DFT results

Formula  Symmetry  Functional  Remark  Result
ordered TlCl0.5I0.5  Amm2  optB88-vdW  -  cell volume V 293.4 Å³; number of atoms in the cell 8
Cu2NiSi  I4/mmm  r2SCAN+rVV10  -  cell volume V (Z = 2) 88.21 Å³
Rb2PaF7  C2/c  r2SCAN  -  volume of the unit cell (40 atoms) 663.6 Å³
RbCs2PF6  Fm-3m  HSE12s+SOC  -  unit cell volume (Z = 4) 810.8 Å³
V2Lu  P6/mmm  MS-PBEl  -  unit cell volume 53.31 Å³; number of formula units Z 1; volume per atom 17.77 Å³
RhCu4  I4/m  r2SCAN  -  unit cell volume 120.1 Å³; number of formula units Z 2; volume per atom 12.01 Å³
Ni3HF5  Pmn2_1  r2SCAN+U  -  cell volume 190.1 Å³; number of formula units Z 2
C4Si  R-3m  Tersoff (force field)  doubtful: it relaxed to a cell whose proportions differ from the given one's by over 8%  unit cell volume (hexagonal axes) 260.6 Å³; number of atoms in the cell 30
Zn2CoCs3F9  P6_3/mmc  PBE+U  -  unit-cell volume 494.4 Å³; number of formula units Z 2; volume per atom 16.48 Å³
hafnium digermanide (HfGe2)  P6/mmm  r2SCAN  -  volume of the unit cell 55.59 Å³; number of atoms in the cell 3
Al3Ru2  I4/mmm  r2SCAN  -  conventional cell volume 135.2 Å³; number of atoms in the cell 10
ordered PbSe0.5Te0.5  Pmm2  SCAN+rVV10  -  cell volume 127.6 Å³; number of atoms in the cell 4
V2CrPd  Ama2  r2SCAN  doubtful: the cells may be in different spin or electronic states, so their differences needn't come from the stated change  volume of the conventional unit cell 221.4 Å³; number of atoms in the cell 16
ScSb3S6  P2_1/m  r2SCAN+rVV10  -  unit cell volume 467.6 Å³; number of formula units Z 2
Ga6AuAgTi8  I4/mmm  r2SCAN  -  unit cell volume 504.0 Å³; number of atoms in the cell 32
HgBi2Te4  R-3m  r2SCAN+D4  -  volume of the conventional unit cell (hexagonal axes, Z = 3) 696.4 Å³
Al3Rh  P6_3/mmc  r2SCAN  -  conventional cell volume (8 atoms) 121.3 Å³
FeSb2O3F2  Cmcm  r2SCAN+U  -  cell volume 543.0 Å³; number of formula units Z 4
ZnHgCd2TeSe2S  Pm  PBEsol+D3(BJ)  -  unit cell volume 209.7 Å³; number of formula units Z 1
Cu2BaS2  I4_1/amd  r2SCAN  -  unit-cell volume 500.0 Å³; number of atoms in the cell 20
AuCuBr4  P1  r2SCAN+D4  -  cell volume V (6 atoms) 169.8 Å³; volume per atom 28.30 Å³
MoFeCa2O6  Fm-3m  MACE-MPA-0 (machine-learned potential)  -  unit cell volume 499.6 Å³; number of atoms in the cell 40
Ni10Pd2CoFeMn2  I4/mmm  PBEsol  -  conventional cell volume (Z = 2) 361.8 Å³
NpFr2Cl6  Fm-3m  r2SCAN+U  -  cell volume V (Z = 4) 1275 Å³
OsNaCsO4  I-4  SOGGA11-X  -  cell volume (14 atoms) 331.2 Å³
SnCu4Sc  F-43m  PBEsol  -  unit-cell volume (Z = 4) 344.7 Å³
AlCu4Sr  Cmmm  r2SCAN  -  volume of the conventional unit cell 196.8 Å³; number of atoms in the cell 12
CrTa2Ti  P4/mmm  MACE-MPA-0 (machine-learned potential)  -  volume of the conventional unit cell 65.09 Å³; number of atoms in the cell 4; volume per atom 16.27 Å³
Ta2NbSi6  C222  PBE  -  unit cell volume (Z = 2) 264.2 Å³
AgReO4  I41/a  PBEsol  -  unit-cell volume (Z = 4) 322.9 Å³
Ti3HfSi4  Pm  PET-OMAD-S (machine-learned potential)  -  unit cell volume 120.8 Å³; number of formula units Z 1
Sc3GaInN5  Imm2  PET-OMat-S+D3(BJ) (machine-learned potential)  -  unit cell volume 224.8 Å³; number of atoms in the cell 20; volume per atom 11.24 Å³